- Cs3H8Re (I-42m): r²SCAN electron effective mass m* 1.30 m_e
- S12WY6 (R-3), -1.6% biaxial strain in the (0001) plane: HSE mean atomic volume 22.8 Å3/atom
- BaIn3Ni (I4mm): r²SCAN unscreened intraband plasma energy 4.62 eV, lowest principal unscreened plasma frequency 4.27 eV, energy of the lowest plasmon mode 10.79 eV, plasmonic figure of merit −ε′/ε″ at 633 nm 0.19, solar absorptance at zero transmittance 40 %, visible transmittance T_vis at a film thickness of 10 nm 30 %
- AlFe3Li4O8 (R-3m): r²SCAN+U shifted to the HSE06 gap direct absorption edge (α = 1 μm⁻¹) 3.74 eV, calculated absorption threshold measured from the band-gap energy 0.80 eV, direct absorption edge (α = 10 μm⁻¹) 4.33 eV, direct-transition absorption coefficient α(589 nm) 0.00 per μm, ideal solar cell efficiency η (thickness L = 0.5 μm, direct absorption) 1.2 %